Computed values

Formula, Symmetry, Theory, Remark, Result
GaAl₃P₂As₂, Cmm2, SCAN+rVV10, -, unit cell volume 343.4 Å³; number of formula units Z 2
Ca₃Pd₂As₄, C2/m, MACE-MPA-0 (machine-learned potential), -, unit cell volume (Z = 2) 397.3 Å³
Rb₂CdSnBr₆, R3, AM05, -, unit cell volume (hexagonal axes) 1060 Å³; number of formula units Z 3
WGeTi, C2/m, MACE-MPA-0 (machine-learned potential), doubtful, unit cell volume 194.0 Å³; number of atoms in the cell 12
CsBiTe₂, R3m, r²SCAN, -, "unit cell volume (hexagonal axes, 12 atoms) 498.6 Å³"
Sc₃Co₆In₂Ga, C2/m, HSE, -, unit-cell volume (24 atoms) 335.9 Å³; volume per atom 13.99 Å³
EuSb₂O₄I, P4/mmm, r²SCAN, -, volume of the unit cell 143.9 Å³; number of atoms in the cell 8
Pd₈Si₂P, C2/m, r²SCAN, -, unit cell volume (22 atoms) 315.7 Å³
Cu5InTe, P4/mmm, vdW-DF-C09, -, cell volume V (Z = 1) 111.6 Å³
MgZn₂O₃, Immm, GGA-PBE, -, unit cell volume (Z = 2) 120.1 Å³; volume per atom 10.01 Å³
Cs₂TaBr₆, P3̄m1, GGA-PBEsol, -, volume of the conventional unit cell (Z = 1) 300.3 Å³
Na₄WMo₃O₁₄, C2/c, r²SCAN+rVV10, -, cell volume V (88 atoms) 1228 Å³
MgCd2C3N6, C2/m, PET-OMAD-S (machine-learned potential), -, conventional cell volume 294.5 Å³; number of formula units Z 2
Te₂MoO₉, P3̄m1, GGA-PBE, -, unit cell volume (12 atoms) 164.1 Å³
CaMg₄ZnN₄, P6₃/mmc, r²SCAN, -, unit cell volume 267.6 Å³; number of formula units Z 2
HfVGe₄, C2/m, r²SCAN, -, cell volume 195.2 Å³; number of atoms in the cell 12
Y₄AgIn, P4/mmm, GGA-PBEsol, -, unit cell volume 161.3 Å³; number of atoms in the cell 6
zircon-type PaSiO₄, -, r²SCAN, -, volume of the unit cell 312.0 Å³; number of formula units Z 4; volume per atom 13.00 Å³
Gd₂H₂IBr₃, P3m1, r²SCAN+rVV10, -, unit cell volume 189.4 Å³; number of atoms in the cell 8
Ba₂In₂O₅ (barium indate), P2₁/c, r²SCAN, -, unit cell volume 411.1 Å³; number of atoms in the cell 18; volume per atom 22.84 Å³
cubic perovskite KCaH₃, -, r²SCAN+rVV10, -, unit-cell volume 87.15 Å³; number of formula units Z 1
Sr2MgIn4Ga3, P-4m2, r²SCAN, -, unit cell volume 254.2 Å³; number of atoms in the cell 10
CuAl₃, P4/mmm, EAM (force field), -, unit-cell volume (Z = 1) 56.22 Å³
BaAl2HfO6, P4/mmm, MACE-MPA-0 (machine-learned potential), -, unit cell volume 108.4 Å³; number of formula units Z 1